First-principles data

Calculations on Sn vacancy in PtSnSe [Pca21] with r2SCAN with HSE06 band edges yield a number of unpaired electrons in the +2 charge state of 0.00, a number of unpaired electrons in the +1 charge state of 1 and a number of unpaired electrons in the 0 charge state of 0.00. Calculations on Ba4Mg(CN2)4F2 [P2_1/c] with r2SCAN yield a mass-specific isochoric heat capacity at 298 K of 0.450 J g⁻¹ K⁻¹.